First-principles data

| formula | symmetry | method | remark | result | experiment |
|---|---|---|---|---|---|
| HfZrO4 | P-1 | DFT (r2SCAN) | - | lattice thermal conductivity along a at 300 K by the Boltzmann equation in r2SCAN 9.90 W/(m K); lattice thermal conductivity along b at 300 K by the Boltzmann equation in r2SCAN 10.74 W/(m K); lattice thermal conductivity along c at 300 K by the Boltzmann equation in r2SCAN 8.89 W/(m K); free path beyond which half of the heat is carried at 300 K by the Boltzmann equation in r2SCAN 36.0 nm; mean lattice thermal conductivity with one isotope of each element at 300 K by the Boltzmann equation in r2SCAN 10.02 W/(m K); share of the heat-carrying phonons' scattering that is by four-phonon collisions at 300 K by the Boltzmann equation in r2SCAN 3.0 % | - |
| Sr₄Ga₈Ge₁₅ | I4̄2m | r2SCAN+rVV10 | - | lattice thermal conductivity along a at 300 K by the Boltzmann equation in r2SCAN 1.10 W/(m K); lattice thermal conductivity along b at 300 K by the Boltzmann equation in r2SCAN 1.10 W/(m K); lattice thermal conductivity along c at 300 K by the Boltzmann equation in r2SCAN 1.22 W/(m K); free path beyond which half of the heat is carried at 300 K by the Boltzmann equation in r2SCAN 19.1 nm; mean lattice thermal conductivity with one isotope of each element at 300 K by the Boltzmann equation in r2SCAN 1.15 W/(m K); share of the heat-carrying phonons' scattering that is by four-phonon collisions at 300 K by the Boltzmann equation in r2SCAN 18.4 % | Sr4Ga8Ge15 (type-I clathrate, Pm-3n): thermal conductivity = 1 W/(m K) (298 K) |
| NaZn₂GaSe₄ | I4̄2m | DFT (r2SCAN) | - | lattice thermal conductivity along a at 300 K by the Boltzmann equation in r2SCAN 3.47 W/(m K); lattice thermal conductivity along b at 300 K by the Boltzmann equation in r2SCAN 3.47 W/(m K); lattice thermal conductivity along c at 300 K by the Boltzmann equation in r2SCAN 3.13 W/(m K); free path beyond which half of the heat is carried at 300 K by the Boltzmann equation in r2SCAN 29.6 nm; mean lattice thermal conductivity with one isotope of each element at 300 K by the Boltzmann equation in r2SCAN 3.41 W/(m K); share of the heat-carrying phonons' scattering that is by four-phonon collisions at 300 K by the Boltzmann equation in r2SCAN 14.8 % | - |
| Ga₂SbSe₄ | P4/nnc | r2SCAN+rVV10 | - | lattice thermal conductivity along a at 300 K by the Boltzmann equation in r2SCAN 1.88 W/(m K); lattice thermal conductivity along b at 300 K by the Boltzmann equation in r2SCAN 1.88 W/(m K); lattice thermal conductivity along c at 300 K by the Boltzmann equation in r2SCAN 3.86 W/(m K); free path beyond which half of the heat is carried at 300 K by the Boltzmann equation in r2SCAN 61.0 nm; mean lattice thermal conductivity with one isotope of each element at 300 K by the Boltzmann equation in r2SCAN 2.59 W/(m K); share of the heat-carrying phonons' scattering that is by four-phonon collisions at 300 K by the Boltzmann equation in r2SCAN 6.9 % | - |
| Cu2CdSiTe2S2 | C2 | DFT (r2SCAN) | - | lattice thermal conductivity along a at 300 K by the Boltzmann equation in r2SCAN 3.58 W/(m K); lattice thermal conductivity along b at 300 K by the Boltzmann equation in r2SCAN 3.89 W/(m K); lattice thermal conductivity along c at 300 K by the Boltzmann equation in r2SCAN 3.85 W/(m K); free path beyond which half of the heat is carried at 300 K by the Boltzmann equation in r2SCAN 133.7 nm; mean lattice thermal conductivity with one isotope of each element at 300 K by the Boltzmann equation in r2SCAN 3.78 W/(m K); share of the heat-carrying phonons' scattering that is by four-phonon collisions at 300 K by the Boltzmann equation in r2SCAN 13.8 % | - |
| YIn₃N₄ | Cm | DFT (r2SCAN) | - | lattice thermal conductivity along a at 300 K by the Boltzmann equation in r2SCAN 44.08 W/(m K); lattice thermal conductivity along b at 300 K by the Boltzmann equation in r2SCAN 54.56 W/(m K); lattice thermal conductivity along c at 300 K by the Boltzmann equation in r2SCAN 39.58 W/(m K); free path beyond which half of the heat is carried at 300 K by the Boltzmann equation in r2SCAN 104.1 nm; mean lattice thermal conductivity with one isotope of each element at 300 K by the Boltzmann equation in r2SCAN 45.94 W/(m K); share of the heat-carrying phonons' scattering that is by four-phonon collisions at 300 K by the Boltzmann equation in r2SCAN 6.0 % | - |
| MgZn3O4 | Cm | DFT (r2SCAN) | - | lattice thermal conductivity along a at 300 K by the Boltzmann equation in r2SCAN 26.64 W/(m K); lattice thermal conductivity along b at 300 K by the Boltzmann equation in r2SCAN 31.94 W/(m K); lattice thermal conductivity along c at 300 K by the Boltzmann equation in r2SCAN 26.33 W/(m K); free path beyond which half of the heat is carried at 300 K by the Boltzmann equation in r2SCAN 117.6 nm; mean lattice thermal conductivity with one isotope of each element at 300 K by the Boltzmann equation in r2SCAN 30.52 W/(m K); share of the heat-carrying phonons' scattering that is by four-phonon collisions at 300 K by the Boltzmann equation in r2SCAN 8.0 % | - |
| aluminum nitride | - | DFT (r2SCAN) | - | lattice thermal conductivity along a at 300 K by the Boltzmann equation in r2SCAN 341.75 W/(m K); lattice thermal conductivity along b at 300 K by the Boltzmann equation in r2SCAN 341.75 W/(m K); lattice thermal conductivity along c at 300 K by the Boltzmann equation in r2SCAN 308.63 W/(m K); free path beyond which half of the heat is carried at 300 K by the Boltzmann equation in r2SCAN 262.0 nm; mean lattice thermal conductivity with one isotope of each element at 300 K by the Boltzmann equation in r2SCAN 331.04 W/(m K); share of the heat-carrying phonons' scattering that is by four-phonon collisions at 300 K by the Boltzmann equation in r2SCAN 2.0 % | thermal conductivity = 250 W/(m K) (ceramic), thermal conductivity = 170 W/(m K) (packaging material) |
| AgZnGaSe₃ | Cm | r2SCAN+rVV10 | - | lattice thermal conductivity along a at 300 K by the Boltzmann equation in r2SCAN 1.66 W/(m K); lattice thermal conductivity along b at 300 K by the Boltzmann equation in r2SCAN 2.36 W/(m K); lattice thermal conductivity along c at 300 K by the Boltzmann equation in r2SCAN 1.60 W/(m K); free path beyond which half of the heat is carried at 300 K by the Boltzmann equation in r2SCAN 21.7 nm; mean lattice thermal conductivity with one isotope of each element at 300 K by the Boltzmann equation in r2SCAN 1.90 W/(m K); share of the heat-carrying phonons' scattering that is by four-phonon collisions at 300 K by the Boltzmann equation in r2SCAN 29.4 % | - |
| LiMgAs | F4̄3m | r2SCAN+rVV10 | - | lattice thermal conductivity along a at 300 K by the Boltzmann equation in r2SCAN 11.13 W/(m K); lattice thermal conductivity along b at 300 K by the Boltzmann equation in r2SCAN 11.13 W/(m K); lattice thermal conductivity along c at 300 K by the Boltzmann equation in r2SCAN 11.13 W/(m K); free path beyond which half of the heat is carried at 300 K by the Boltzmann equation in r2SCAN 60.8 nm; mean lattice thermal conductivity with one isotope of each element at 300 K by the Boltzmann equation in r2SCAN 11.33 W/(m K); share of the heat-carrying phonons' scattering that is by four-phonon collisions at 300 K by the Boltzmann equation in r2SCAN 5.1 % | - |
| Ba₃ZrF₁₀ | Cmcm | DFT (r2SCAN) | - | lattice thermal conductivity along a at 300 K by the Boltzmann equation in r2SCAN 0.85 W/(m K); lattice thermal conductivity along b at 300 K by the Boltzmann equation in r2SCAN 0.65 W/(m K); lattice thermal conductivity along c at 300 K by the Boltzmann equation in r2SCAN 1.18 W/(m K); free path beyond which half of the heat is carried at 300 K by the Boltzmann equation in r2SCAN 1.4 nm; mean lattice thermal conductivity with one isotope of each element at 300 K by the Boltzmann equation in r2SCAN 0.89 W/(m K); share of the heat-carrying phonons' scattering that is by four-phonon collisions at 300 K by the Boltzmann equation in r2SCAN 23.1 % | - |
| ZrTeS | P3m1 | r2SCAN+rVV10 | without scattering by electrons | lattice thermal conductivity along a at 300 K by the Boltzmann equation in r2SCAN 12.16 W/(m K); lattice thermal conductivity along b at 300 K by the Boltzmann equation in r2SCAN 12.16 W/(m K); lattice thermal conductivity along c at 300 K by the Boltzmann equation in r2SCAN 1.91 W/(m K); mean lattice thermal conductivity with one isotope of each element at 300 K by the Boltzmann equation in r2SCAN 8.95 W/(m K); lattice thermal conductivity in its best direction at 300 K by the Boltzmann equation in r2SCAN 12.16 W/(m K) | - |
| FeTaTe₃ | P2₁/m | r2SCAN+rVV10 | without scattering by spins | lattice thermal conductivity along a at 300 K by the Boltzmann equation in r2SCAN 1.58 W/(m K); lattice thermal conductivity along b at 300 K by the Boltzmann equation in r2SCAN 7.48 W/(m K); lattice thermal conductivity along c at 300 K by the Boltzmann equation in r2SCAN 4.66 W/(m K); mean lattice thermal conductivity with one isotope of each element at 300 K by the Boltzmann equation in r2SCAN 4.44 W/(m K); lattice thermal conductivity in its best direction at 300 K by the Boltzmann equation in r2SCAN 7.48 W/(m K) | - |
| BaGa₂B₂O₇ | Cmcm | DFT (r2SCAN) | - | lattice thermal conductivity along a at 300 K by the Boltzmann equation in r2SCAN 3.50 W/(m K); lattice thermal conductivity along b at 300 K by the Boltzmann equation in r2SCAN 4.17 W/(m K); lattice thermal conductivity along c at 300 K by the Boltzmann equation in r2SCAN 4.64 W/(m K); free path beyond which half of the heat is carried at 300 K by the Boltzmann equation in r2SCAN 36.1 nm; mean lattice thermal conductivity with one isotope of each element at 300 K by the Boltzmann equation in r2SCAN 4.14 W/(m K); share of the heat-carrying phonons' scattering that is by four-phonon collisions at 300 K by the Boltzmann equation in r2SCAN 15.0 % | - |
| Ba₂Sn₃O₈ | C2/m | DFT (r2SCAN) | - | lattice thermal conductivity along a at 300 K by the Boltzmann equation in r2SCAN 5.23 W/(m K); lattice thermal conductivity along b at 300 K by the Boltzmann equation in r2SCAN 6.49 W/(m K); lattice thermal conductivity along c at 300 K by the Boltzmann equation in r2SCAN 8.00 W/(m K); free path beyond which half of the heat is carried at 300 K by the Boltzmann equation in r2SCAN 61.9 nm; mean lattice thermal conductivity with one isotope of each element at 300 K by the Boltzmann equation in r2SCAN 6.62 W/(m K); share of the heat-carrying phonons' scattering that is by four-phonon collisions at 300 K by the Boltzmann equation in r2SCAN 3.6 % | - |
| TlTmTe₂ | R3̄m | DFT (r2SCAN) | - | lattice thermal conductivity along a at 300 K by the Boltzmann equation in r2SCAN 1.05 W/(m K); lattice thermal conductivity along b at 300 K by the Boltzmann equation in r2SCAN 1.05 W/(m K); lattice thermal conductivity along c at 300 K by the Boltzmann equation in r2SCAN 0.79 W/(m K); free path beyond which half of the heat is carried at 300 K by the Boltzmann equation in r2SCAN 10.7 nm; mean lattice thermal conductivity with one isotope of each element at 300 K by the Boltzmann equation in r2SCAN 0.97 W/(m K); share of the heat-carrying phonons' scattering that is by four-phonon collisions at 300 K by the Boltzmann equation in r2SCAN 21.7 % | - |